## Ruddlesden-Popper SrGd2Al2O7
time-dependent LDA results
position of the main maximum of −Im(1/ε) in TD-DFT: 33.6 eV

## gamma-GeSi2N4
time-dependent LDA results
position of the main maximum of −Im(1/ε) in TD-DFT: 24.9 eV

## GaAlO3 in R3c
time-dependent r2SCAN results
position of the main maximum of −Im(1/ε) in TD-DFT: 25.1 eV

## MoCrB2 (molybdenum chromium boride) in #109
time-dependent LDA results
position of the main maximum of −Im(1/ε) in TD-DFT: 26.0 eV

## elpasolite Cs2LiLaCl6 in Fm-3m
time-dependent LDA results
position of the main maximum of −Im(1/ε) in TD-DFT: 22.8 eV

## CsBaH3 (cesium barium hydride) in #127
time-dependent LDA results
position of the main maximum of −Im(1/ε) in TD-DFT: 20.3 eV

## NpRh3 in Pm-3m
time-dependent LDA results
position of the main maximum of −Im(1/ε) in TD-DFT: 32.0 eV

## Li2SiCl6 in #162
time-dependent LDA results
position of the main maximum of −Im(1/ε) in TD-DFT: 22.1 eV